Simulation summary

Formula; Symmetry; Case; Functional; Result
monoclinic Pb₂ZnO₂Cl₂; C2/m; -; r2SCAN+rVV10; "intralayer electron effective mass 0.38 m_0; conduction-band density-of-states effective mass 0.80 m_0; conduction-band effective DOS at room temperature 1.8e+19 cm⁻³; CB1–CB2 separation 0.54 eV; hole mass 1.2 m_0; in-plane hole effective mass m*h,∥ 1.0 m_0"
hexagonal BaCu₂Al; P6₃/mmc; -; r2SCAN meta-GGA; "closest Cu–Al contact distance 2.50 angstrom; closest Ba–Cu contact distance 3.18 angstrom"
trigonal Sc(IO₃)(SeO₄); P3; -; HSE06 hybrid DFT; calculated band-gap energy 5.76 eV
tetragonal TaAu₆Al; P4/mmm; lattice fixed to that of TaPt₆Al; r2SCAN meta-GGA; lowest q = 0 optical phonon frequency ν_opt (minus sign if imaginary) 67.19 cm-1